DFT results

r2SCAN gives Zr₄C₂Te (R-3m) a total spin magnetization with SOC of 0.39 μB per formula unit.